Cr2IrAu5 (I4/mmm) by PBEsol → conventional cell volume 253.2 Å³, number of formula units Z 2
CuGaSeTe (I212121) by PBEsol → unit cell volume (16 atoms) 385.0 Å³
Nb3Mo3Si2 (R32) by PBEsol → unit-cell volume (hexagonal axes, 24 atoms) 365.2 Å³
Na16W5Mo3O32 (Cmm2) by r2SCAN → cell volume 1497 Å³, number of formula units Z 2, volume per atom 13.37 Å³
Sr2Zn3Ga4Si (P-4m2) by r2SCAN → cell volume 200.7 Å³, number of formula units Z 1
CsCl-type TiFe by LDA → unit-cell volume (Z = 1) 24.03 Å³
CdZnS2 (P-4m2) by PET-OMAD-S (machine-learned potential) → cell volume 87.35 Å³, number of formula units Z 1
MgB2C2 (Pnnm) by r²SCAN+rVV10 → cell volume V (10 atoms) 91.30 Å³
CuHS (P4/nmm) by r²SCAN+D4 → unit cell volume 80.22 Å³, number of atoms in the cell 6, volume per atom 13.37 Å³
Ta4SnC2P (P-6m2) by HSE06 → cell volume V (Z = 1) 115.9 Å³
SrYAuSeTe2 (Cmcm) by r2SCAN → unit-cell volume (24 atoms) 689.4 Å³
SrCaPb (Pnma) by HSE06 → unit cell volume 424.0 Å³, number of formula units Z 4